A nitrogen atom occupying a sulfur lattice site (N_S) in monoclinic RbIn5S8 (C2/m, No. 12) (crystallographic site 4i, (x, y, z) = (0.08, 0, 0.63)) was studied in r²SCAN with HSE06 band edges, where its unpaired electrons (charge +3) equals 0.00, its unpaired electrons (charge +2) equals 1, its unpaired electrons (charge +1) equals 0.00 and its unpaired electrons (charge -1) equals 0.00.

Within r²SCAN with HSE06 band edges, an iron interstitial (Fe_i) in Si is found to have a unpaired electrons (charge +1) of 3 and a unpaired electrons (charge 0) of 2.